Calculated properties

formula  symmetry  system  method  result
Co2ZrSi2  I4/mmm, no. 139  pressure: 15 GPa  DFT (PBEsol)  lowest optical phonon at the zone centre (negative if imaginary) 200.6 cm⁻¹; mean linear thermal expansion coefficient at 300 K 5.303 10⁻⁶/K; mean Grüneisen parameter at 300 K 1.497; heat capacity at constant pressure at 300 K 104.55 J/(mol K); entropy at 298.15 K 102.80 J/(mol K)
CdZnTe2  P3m1, no. 156  -  PET-OMAD-S (machine-learned potential)  lowest optical phonon at the zone centre (negative if imaginary) 33.34 cm⁻¹; mean linear thermal expansion coefficient at 300 K 6.268 10⁻⁶/K; thermal expansion coefficient across the c axis at 300 K 16.91 10⁻⁶/K; thermal expansion coefficient along the c axis at 300 K -15.02 10⁻⁶/K; mean Grüneisen parameter at 300 K 0.623; heat capacity at constant pressure at 300 K 97.20 J/(mol K)